First-principles data

Na2SnSe3 in P21/c by r²SCAN+rVV10 shifted to the HSE06 gap => index of refraction at 589 nm almost perpendicular to the ab-plane 2.49, 589 nm refractive index along an indicatrix axis inclined at 4° to a 2.60, b-axis refractive index at 589 nm 2.61
AgSnAsS4 in Imma by r²SCAN shifted to the HSE06 gap => n (E ∥ a, λ = 589 nm) 3.69, b-axis refractive index at 589 nm 3.72, refractive index for 589 nm light polarised parallel to the c-axis 3.73
Sr4Bi2O in I4/mmm by r²SCAN+rVV10 shifted to the HSE06 gap => n_o(589 nm) 3.60, refractive index for 589 nm light polarised parallel to the c-axis 3.42
Ba3BPS7 in Pnma by r²SCAN+rVV10 shifted to the HSE06 gap => n (E ∥ a, λ = 589 nm) 2.18, b-axis refractive index at 589 nm 2.29, refractive index for 589 nm light polarised parallel to the c-axis 2.29